Computed values

RhAsS (Pmn21), temperature: 300 by r2SCAN meta-GGA => maximum directional lattice thermal conductivity at 300 K from the Boltzmann transport equation with r2SCAN 44.63 W m-1 K-1, lowest directional κ_L at 300 K (r2SCAN, phonon BTE) 31.43 W m-1 K-1, lattice thermal conductivity anisotropy ratio κ_max/κ_min at 300 K (BTE, r2SCAN) 1.42, isotopically pure average lattice thermal conductivity at 300 K (r2SCAN, BTE) 36.84 W m-1 K-1, average phonon broadening relative to mode frequency at 300 K from the BTE with the r2SCAN functional 0.3 %, proportion of κ_L due to wave-like phonon tunnelling at 300 K (Boltzmann equation, r2SCAN) 0.0 %
MgP2O6 (C2/c), temperature: 300 by r2SCAN meta-GGA => maximum directional lattice thermal conductivity at 300 K from the Boltzmann transport equation with r2SCAN 12.16 W m-1 K-1, isotopically pure average lattice thermal conductivity at 300 K (r2SCAN, BTE) 7.46 W m-1 K-1, four-phonon contribution to the total scattering rate of heat-carrying phonons at 300 K (BTE, r2SCAN) 18 %, phonon mean free path at 50% cumulative lattice thermal conductivity at 300 K (BTE, r2SCAN) 14.1 nm
CsWO2(AsO4) (Fddd), temperature: 300 by r2SCAN meta-GGA => maximum directional lattice thermal conductivity at 300 K from the Boltzmann transport equation with r2SCAN 1.05 W m-1 K-1, isotopically pure average lattice thermal conductivity at 300 K (r2SCAN, BTE) 0.87 W m-1 K-1, four-phonon contribution to the total scattering rate of heat-carrying phonons at 300 K (BTE, r2SCAN) 38 %, phonon mean free path at 50% cumulative lattice thermal conductivity at 300 K (BTE, r2SCAN) 3.9 nm
FeTiTe (F-43m), temperature: 300 by r2SCAN meta-GGA => maximum directional lattice thermal conductivity at 300 K from the Boltzmann transport equation with r2SCAN 25.22 W m-1 K-1, isotopically pure average lattice thermal conductivity at 300 K (r2SCAN, BTE) 26.84 W m-1 K-1, four-phonon contribution to the total scattering rate of heat-carrying phonons at 300 K (BTE, r2SCAN) 3 %, phonon mean free path at 50% cumulative lattice thermal conductivity at 300 K (BTE, r2SCAN) 69.8 nm, lattice contribution to the thermal conductivity along a at 300 K (Boltzmann transport, r2SCAN functional) 25.22 W m-1 K-1, b-axis κ_l at T = 300 K obtained by solving the BTE with the r²SCAN functional 25.22 W m-1 K-1
AlCu2BS4 (I-4), temperature: 300 by r2SCAN meta-GGA => maximum directional lattice thermal conductivity at 300 K from the Boltzmann transport equation with r2SCAN 8.32 W m-1 K-1, isotopically pure average lattice thermal conductivity at 300 K (r2SCAN, BTE) 7.33 W m-1 K-1, four-phonon contribution to the total scattering rate of heat-carrying phonons at 300 K (BTE, r2SCAN) 10 %, phonon mean free path at 50% cumulative lattice thermal conductivity at 300 K (BTE, r2SCAN) 185.5 nm
IrSbS (P21/c), temperature: 300 by r2SCAN meta-GGA => maximum directional lattice thermal conductivity at 300 K from the Boltzmann transport equation with r2SCAN 27.24 W m-1 K-1, isotopically pure average lattice thermal conductivity at 300 K (r2SCAN, BTE) 25.18 W m-1 K-1, four-phonon contribution to the total scattering rate of heat-carrying phonons at 300 K (BTE, r2SCAN) 3 %, phonon mean free path at 50% cumulative lattice thermal conductivity at 300 K (BTE, r2SCAN) 127.9 nm
jadeite (AlNaSi2O6) by r2SCAN meta-GGA => maximum directional lattice thermal conductivity at 300 K from the Boltzmann transport equation with r2SCAN 11.13 W m-1 K-1, phonon mean free path at 50% cumulative lattice thermal conductivity at 300 K (BTE, r2SCAN) 32.8 nm, isotopically pure average lattice thermal conductivity at 300 K (r2SCAN, BTE) 8.91 W m-1 K-1, four-phonon contribution to the total scattering rate of heat-carrying phonons at 300 K (BTE, r2SCAN) 10 %
HoBO3 (C2/c), temperature: 300 by r2SCAN meta-GGA => maximum directional lattice thermal conductivity at 300 K from the Boltzmann transport equation with r2SCAN 7.23 W m-1 K-1, isotopically pure average lattice thermal conductivity at 300 K (r2SCAN, BTE) 6.17 W m-1 K-1, four-phonon contribution to the total scattering rate of heat-carrying phonons at 300 K (BTE, r2SCAN) 5 %, phonon mean free path at 50% cumulative lattice thermal conductivity at 300 K (BTE, r2SCAN) 94.2 nm
CoAsS (Pca21), temperature: 300 by r2SCAN meta-GGA => maximum directional lattice thermal conductivity at 300 K from the Boltzmann transport equation with r2SCAN 32.25 W m-1 K-1, lowest directional κ_L at 300 K (r2SCAN, phonon BTE) 26.96 W m-1 K-1, lattice thermal conductivity anisotropy ratio κ_max/κ_min at 300 K (BTE, r2SCAN) 1.20, isotopically pure average lattice thermal conductivity at 300 K (r2SCAN, BTE) 29.65 W m-1 K-1, average phonon broadening relative to mode frequency at 300 K from the BTE with the r2SCAN functional 0.2 %, proportion of κ_L due to wave-like phonon tunnelling at 300 K (Boltzmann equation, r2SCAN) 0.0 %
AlMgLiH6 (P321), temperature: 300 by r2SCAN meta-GGA => maximum directional lattice thermal conductivity at 300 K from the Boltzmann transport equation with r2SCAN 11.61 W m-1 K-1, isotopically pure average lattice thermal conductivity at 300 K (r2SCAN, BTE) 10.96 W m-1 K-1, four-phonon contribution to the total scattering rate of heat-carrying phonons at 300 K (BTE, r2SCAN) 5 %, phonon mean free path at 50% cumulative lattice thermal conductivity at 300 K (BTE, r2SCAN) 54.8 nm, lattice contribution to the thermal conductivity along a at 300 K (Boltzmann transport, r2SCAN functional) 10.07 W m-1 K-1, b-axis κ_l at T = 300 K obtained by solving the BTE with the r²SCAN functional 10.07 W m-1 K-1
PtBaSe2 (P4/mbm), temperature: 300 by r2SCAN meta-GGA => maximum directional lattice thermal conductivity at 300 K from the Boltzmann transport equation with r2SCAN 6.31 W m-1 K-1, κ_lat along the lowest-conductivity axis (T = 300 K, r²SCAN) 1.79 W m-1 K-1, lattice thermal conductivity anisotropy κ_max/κ_min at 300 K (r2SCAN) 3.5, isotopically pure average lattice thermal conductivity at 300 K (r2SCAN, BTE) 3.34 W m-1 K-1, mode-averaged phonon linewidth normalized by frequency at 300 K with the r2SCAN meta-GGA 1.8 %, proportion of κ_L due to wave-like phonon tunnelling at 300 K (Boltzmann equation, r2SCAN) 2 %
Nb2MgO4 (Pmma), temperature: 300 by r2SCAN meta-GGA => maximum directional lattice thermal conductivity at 300 K from the Boltzmann transport equation with r2SCAN 38.32 W m-1 K-1, κ_lat along the lowest-conductivity axis (T = 300 K, r²SCAN) 8.85 W m-1 K-1, lattice thermal conductivity anisotropy κ_max/κ_min at 300 K (r2SCAN) 4.3, isotopically pure average lattice thermal conductivity at 300 K (r2SCAN, BTE) 25.72 W m-1 K-1, mode-averaged phonon linewidth normalized by frequency at 300 K with the r2SCAN meta-GGA 0.7 %, proportion of κ_L due to wave-like phonon tunnelling at 300 K (Boltzmann equation, r2SCAN) 1 %
ScZn2NaS4 (P-3m1), temperature: 300 by r2SCAN meta-GGA => maximum directional lattice thermal conductivity at 300 K from the Boltzmann transport equation with r2SCAN 7.37 W m-1 K-1, κ_lat along the lowest-conductivity axis (T = 300 K, r²SCAN) 2.07 W m-1 K-1, lattice thermal conductivity anisotropy κ_max/κ_min at 300 K (r2SCAN) 3.6, isotopically pure average lattice thermal conductivity at 300 K (r2SCAN, BTE) 5.76 W m-1 K-1, mode-averaged phonon linewidth normalized by frequency at 300 K with the r2SCAN meta-GGA 1.6 %, proportion of κ_L due to wave-like phonon tunnelling at 300 K (Boltzmann equation, r2SCAN) 4 %
CaAlO(BO3) (Ccc2) by r2SCAN meta-GGA => maximum directional lattice thermal conductivity at 300 K from the Boltzmann transport equation with r2SCAN 4.66 W m-1 K-1, phonon mean free path at 50% cumulative lattice thermal conductivity at 300 K (BTE, r2SCAN) 26.3 nm, isotopically pure average lattice thermal conductivity at 300 K (r2SCAN, BTE) 3.82 W m-1 K-1, four-phonon contribution to the total scattering rate of heat-carrying phonons at 300 K (BTE, r2SCAN) 13 %
Li3BP2O8 (P-1) by r2SCAN meta-GGA => maximum directional lattice thermal conductivity at 300 K from the Boltzmann transport equation with r2SCAN 4.47 W m-1 K-1, phonon mean free path at 50% cumulative lattice thermal conductivity at 300 K (BTE, r2SCAN) 19.4 nm, isotopically pure average lattice thermal conductivity at 300 K (r2SCAN, BTE) 3.43 W m-1 K-1, four-phonon contribution to the total scattering rate of heat-carrying phonons at 300 K (BTE, r2SCAN) 12 %
Ga2Ba3N4 (Pnna), temperature: 300 by r2SCAN meta-GGA => maximum directional lattice thermal conductivity at 300 K from the Boltzmann transport equation with r2SCAN 3.06 W m-1 K-1, isotopically pure average lattice thermal conductivity at 300 K (r2SCAN, BTE) 2.01 W m-1 K-1, four-phonon contribution to the total scattering rate of heat-carrying phonons at 300 K (BTE, r2SCAN) 7 %, phonon mean free path at 50% cumulative lattice thermal conductivity at 300 K (BTE, r2SCAN) 7.4 nm
La2O2BrCl (P4mm) by r2SCAN meta-GGA => maximum directional lattice thermal conductivity at 300 K from the Boltzmann transport equation with r2SCAN 5.45 W m-1 K-1, phonon mean free path at 50% cumulative lattice thermal conductivity at 300 K (BTE, r2SCAN) 14.3 nm, isotopically pure average lattice thermal conductivity at 300 K (r2SCAN, BTE) 4.06 W m-1 K-1, four-phonon contribution to the total scattering rate of heat-carrying phonons at 300 K (BTE, r2SCAN) 8 %
Sr3OI3Br (P-1), temperature: 300 by r2SCAN+rVV10 => maximum directional lattice thermal conductivity at 300 K from the Boltzmann transport equation with r2SCAN 0.62 W m-1 K-1, isotopically pure average lattice thermal conductivity at 300 K (r2SCAN, BTE) 0.52 W m-1 K-1, four-phonon contribution to the total scattering rate of heat-carrying phonons at 300 K (BTE, r2SCAN) 11 %, phonon mean free path at 50% cumulative lattice thermal conductivity at 300 K (BTE, r2SCAN) 8.1 nm
Li2NaPS4 (Pna21), temperature: 300 by r2SCAN meta-GGA => maximum directional lattice thermal conductivity at 300 K from the Boltzmann transport equation with r2SCAN 1.18 W m-1 K-1, isotopically pure average lattice thermal conductivity at 300 K (r2SCAN, BTE) 0.92 W m-1 K-1, four-phonon contribution to the total scattering rate of heat-carrying phonons at 300 K (BTE, r2SCAN) 17 %, phonon mean free path at 50% cumulative lattice thermal conductivity at 300 K (BTE, r2SCAN) 20.1 nm
LiNbO3-type ZnTiO3 (R3c), temperature: 300 by r2SCAN meta-GGA => maximum directional lattice thermal conductivity at 300 K from the Boltzmann transport equation with r2SCAN 5.70 W m-1 K-1, lowest directional κ_L at 300 K (r2SCAN, phonon BTE) 5.02 W m-1 K-1, lattice thermal conductivity anisotropy ratio κ_max/κ_min at 300 K (BTE, r2SCAN) 1.14, isotopically pure average lattice thermal conductivity at 300 K (r2SCAN, BTE) 5.29 W m-1 K-1, mode-averaged phonon linewidth normalized by frequency at 300 K with the r2SCAN meta-GGA 3.4 %, proportion of κ_L due to wave-like phonon tunnelling at 300 K (Boltzmann equation, r2SCAN) 11 %
VLi3O4 (P-43m), temperature: 300 by r2SCAN meta-GGA => maximum directional lattice thermal conductivity at 300 K from the Boltzmann transport equation with r2SCAN 19.32 W m-1 K-1, lowest directional κ_L at 300 K (r2SCAN, phonon BTE) 19.32 W m-1 K-1, lattice thermal conductivity anisotropy ratio κ_max/κ_min at 300 K (BTE, r2SCAN) 1.00, isotopically pure average lattice thermal conductivity at 300 K (r2SCAN, BTE) 19.59 W m-1 K-1, average phonon broadening relative to mode frequency at 300 K from the BTE with the r2SCAN functional 1.1 %, proportion of κ_L due to wave-like phonon tunnelling at 300 K (Boltzmann equation, r2SCAN) 3 %
Bi2Ca2Sr (P-3m1), temperature: 300 by r2SCAN+rVV10 => maximum directional lattice thermal conductivity at 300 K from the Boltzmann transport equation with r2SCAN 2.75 W m-1 K-1, lowest directional κ_L at 300 K (r2SCAN, phonon BTE) 2.50 W m-1 K-1, lattice thermal conductivity anisotropy ratio κ_max/κ_min at 300 K (BTE, r2SCAN) 1.10, isotopically pure average lattice thermal conductivity at 300 K (r2SCAN, BTE) 2.59 W m-1 K-1, average phonon broadening relative to mode frequency at 300 K from the BTE with the r2SCAN functional 1.7 %, phonon mean free path at 50% cumulative lattice thermal conductivity at 300 K (BTE, r2SCAN) 46.7 nm
Pr2O2Te (I4/mmm), temperature: 300 by r2SCAN meta-GGA => maximum directional lattice thermal conductivity at 300 K from the Boltzmann transport equation with r2SCAN 9.37 W m-1 K-1, isotopically pure average lattice thermal conductivity at 300 K (r2SCAN, BTE) 7.46 W m-1 K-1, four-phonon contribution to the total scattering rate of heat-carrying phonons at 300 K (BTE, r2SCAN) 15 %, phonon mean free path at 50% cumulative lattice thermal conductivity at 300 K (BTE, r2SCAN) 16.8 nm
CdGe(PO4)2 (C2/m), temperature: 300 by r2SCAN meta-GGA => maximum directional lattice thermal conductivity at 300 K from the Boltzmann transport equation with r2SCAN 6.23 W m-1 K-1, isotopically pure average lattice thermal conductivity at 300 K (r2SCAN, BTE) 4.03 W m-1 K-1, average phonon broadening relative to mode frequency at 300 K from the BTE with the r2SCAN functional 2.4 %, phonon mean free path at 50% cumulative lattice thermal conductivity at 300 K (BTE, r2SCAN) 6.4 nm